First-principles data

1. monoclinic C$_{2}$H$_{6}$ClN$_{3}$OS [P2$_{1}$/c]: r2SCAN+rVV10 quadrupole coupling size (S) 30.9 MHz, highest NQR line (S) 16.7 MHz, field gradient Vzz (Cl) -1.96 ×10²¹ V/m², field gradient's asymmetry (Cl) 0.05, quadrupole coupling size (Cl) 3.87 MHz, highest NQR line (Cl) 1.94 MHz
2. monoclinic CrPO$_{4}$·H$_{2}$O [C2/c]: r2SCAN+U quadrupole coupling size (H) 0.139 MHz, highest NQR line (H) 0.106 MHz, field gradient Vzz (P) -1.63 ×10²¹ V/m², field gradient's asymmetry (P) 0.68
3. tetragonal GaMn$_{2}$MoN [P4/mmm]: r2SCAN quadrupole coupling size (Mn) 52.6 MHz, highest NQR line (Mn) 15.6 MHz, field gradient Vzz (Ga) 3.41 ×10²¹ V/m², field gradient's asymmetry (Ga) 0.62, quadrupole coupling size (Ga) 14.1 MHz, highest NQR line (Ga) 7.49 MHz
4. monoclinic BCsNpS$_{4}$ [P2$_{1}$/m]: r2SCAN quadrupole coupling size (B) 0.197 MHz, highest NQR line (B) 0.108 MHz
5. cubic lithium tetracyanoborate [P$\bar{4}$3m]: r2SCAN quadrupole coupling size (N) 4.12 MHz, highest NQR line (N) 3.09 MHz
6. hexagonal Ga$_{3}$TiZr$_{5}$ [P6$_{3}$/mcm]: r2SCAN quadrupole coupling size (Ga) 13.1 MHz, highest NQR line (Ga) 6.53 MHz
7. hexagonal CaSb$_{3}$Zn$_{3}$ [P6$_{3}$/m]: r2SCAN+rVV10 quadrupole coupling size (Zn) 3.11 MHz, highest NQR line (Zn) 0.900 MHz, field gradient Vzz (Sb) 5.05 ×10²¹ V/m², field gradient's asymmetry (Sb) 0.60, quadrupole coupling size (Sb) 66.3 MHz, highest NQR line (Sb) 18.7 MHz
8. orthorhombic MgNa$_{2}$S$_{2}$ [Ibam]: r2SCAN quadrupole coupling size (Mg) 5.28 MHz, highest NQR line (Mg) 1.58 MHz, field gradient Vzz (S) -1.79 ×10²¹ V/m², field gradient's asymmetry (S) 0.58, quadrupole coupling size (S) 3.00 MHz, highest NQR line (S) 1.58 MHz
9. monoclinic Ac$_{2}$CrInS$_{6}$ [P2$_{1}$/c]: r2SCAN quadrupole coupling size (Cr) 8.13 MHz, highest NQR line (Cr) 4.08 MHz, field gradient Vzz (Ac) -12.9 ×10²¹ V/m², field gradient's asymmetry (Ac) 0.43
10. monoclinic F$_{8}$In$_{2}$Mn [C2/m]: r2SCAN+U quadrupole coupling size (In) 164 MHz, highest NQR line (In) 27.1 MHz
11. tetragonal CrFeLaP$_{2}$ [I$\bar{4}$m2]: r2SCAN quadrupole coupling size (Cr) 6.12 MHz, highest NQR line (Cr) 3.06 MHz, field gradient Vzz (Fe) -0.91 ×10²¹ V/m², field gradient's asymmetry (Fe) 0.00, field gradient Vzz (P) -1.30 ×10²¹ V/m², field gradient's asymmetry (P) 0.71
12. SrTi(BO3)2 [R-3]: r2SCAN quadrupole coupling size (Ti) 0.128 MHz, highest NQR line (Ti) 0.027 MHz, field gradient Vzz (B) 2.74 ×10²¹ V/m², field gradient's asymmetry (B) 0.00, quadrupole coupling size (B) 2.68 MHz, highest NQR line (B) 1.34 MHz
13. tetragonal F$_{13}$H$_{4}$NSb$_{4}$ [I$\bar{4}$]: r2SCAN quadrupole coupling size (H) 0.214 MHz, highest NQR line (H) 0.161 MHz, field gradient Vzz (Sb) -36.5 ×10²¹ V/m², field gradient's asymmetry (Sb) 0.08, quadrupole coupling size (Sb) 479 MHz, highest NQR line (Sb) 144 MHz
14. tetragonal As$_{2}$CaPd$_{2}$ [I4/mmm]: r2SCAN quadrupole coupling size (As) 89.9 MHz, highest NQR line (As) 45.0 MHz
15. tetragonal BaPdSiSn$_{2}$ [I4mm]: r2SCAN quadrupole coupling size (Pd) 57.8 MHz, highest NQR line (Pd) 17.3 MHz, field gradient Vzz (Sn) 15.7 ×10²¹ V/m², field gradient's asymmetry (Sn) 0.64, field gradient Vzz (Si) -2.81 ×10²¹ V/m², field gradient's asymmetry (Si) 0.00
16. C9H20LiN3O2S [P-1]: r2SCAN+rVV10 quadrupole coupling size (S) 4.62 MHz, highest NQR line (S) 2.62 MHz
17. tetragonal GePd$_{2}$ [I4/mmm]: r2SCAN quadrupole coupling size (Ge) 19.2 MHz, highest NQR line (Ge) 3.20 MHz
18. orthorhombic Al$_{4}$RuSr [Pmma]: r2SCAN quadrupole coupling size (Ru) 28.1 MHz, highest NQR line (Ru) 8.34 MHz
19. orthorhombic CuO$_{4}$PtZn [Imma]: r2SCAN+U quadrupole coupling size (Zn) 2.19 MHz, highest NQR line (Zn) 0.589 MHz
20. hexagonal Bi$_{2}$Ho$_{6}$Mn [P$\bar{6}$2m]: r2SCAN+rVV10 quadrupole coupling size (Bi) 15.9 MHz, highest NQR line (Bi) 2.64 MHz
21. Mg14ZnGa [Amm2]: r2SCAN quadrupole coupling size (Ga) 12.2 MHz, highest NQR line (Ga) 6.17 MHz
22. tetragonal CrMnP$_{2}$Sr [I$\bar{4}$m2]: r2SCAN quadrupole coupling size (Cr) 7.52 MHz, highest NQR line (Cr) 3.76 MHz, field gradient Vzz (Mn) 3.80 ×10²¹ V/m², field gradient's asymmetry (Mn) 0.00, quadrupole coupling size (Mn) 30.3 MHz, highest NQR line (Mn) 9.09 MHz
23. orthorhombic CoGe$_{2}$Mg$_{2}$Ni [Ibam]: r2SCAN quadrupole coupling size (Co) 3.12 MHz, highest NQR line (Co) 0.665 MHz, field gradient Vzz (Ni) 0.30 ×10²¹ V/m², field gradient's asymmetry (Ni) 0.35, quadrupole coupling size (Ni) 1.16 MHz, highest NQR line (Ni) 0.592 MHz
24. orthorhombic C$_{8}$H$_{18}$ClLiN$_{2}$O$_{4}$ [Fdd2]: r2SCAN+rVV10 quadrupole coupling size (N) 1.69 MHz, highest NQR line (N) 1.28 MHz, field gradient Vzz (Cl) -0.83 ×10²¹ V/m², field gradient's asymmetry (Cl) 0.50, quadrupole coupling size (Cl) 1.63 MHz, highest NQR line (Cl) 0.850 MHz
25. NbCoRu [C2/m]: r2SCAN quadrupole coupling size (Co) 29.2 MHz, highest NQR line (Co) 5.75 MHz
26. orthorhombic InNi$_{2}$Tm$_{2}$ [Cmmm]: r2SCAN quadrupole coupling size (In) 260 MHz, highest NQR line (In) 43.1 MHz
27. triclinic Br$_{8}$RbTi$_{2}$ [P$\bar{1}$]: r2SCAN+U+rVV10 quadrupole coupling size (Ti) 22.1 MHz, highest NQR line (Ti) 4.63 MHz
28. tetragonal Ag$_{2}$Ge$_{4}$NbZr [P4mm]: r2SCAN quadrupole coupling size (Nb) 19.4 MHz, highest NQR line (Nb) 3.23 MHz, field gradient Vzz (Ag) 3.45 ×10²¹ V/m², field gradient's asymmetry (Ag) 0.01
29. rhombohedral InSbTe$_{2}$ [R3m]: r2SCAN+rVV10 quadrupole coupling size (Sb) 5.55 MHz, highest NQR line (Sb) 1.67 MHz
30. monoclinic As$_{4}$Ca$_{2}$HfSc [P2/m]: r2SCAN quadrupole coupling size (Hf) 253 MHz, highest NQR line (Hf) 50.1 MHz
31. cubic Ca$_{3}$Ge$_{3}$Mo$_{2}$O$_{12}$ [Ia$\bar{3}$d]: r2SCAN+U quadrupole coupling size (Ge) 19.8 MHz, highest NQR line (Ge) 3.30 MHz, field gradient Vzz (Mo) 1.01 ×10²¹ V/m², field gradient's asymmetry (Mo) 0.00, quadrupole coupling size (Mo) 0.538 MHz, highest NQR line (Mo) 0.161 MHz
32. orthorhombic Al$_{3}$Ir$_{2}$NiScTi$_{2}$ [Amm2]: r2SCAN quadrupole coupling size (Ti) 22.6 MHz, highest NQR line (Ti) 4.81 MHz, field gradient Vzz (Ni) 3.59 ×10²¹ V/m², field gradient's asymmetry (Ni) 0.21, quadrupole coupling size (Ni) 14.0 MHz, highest NQR line (Ni) 7.07 MHz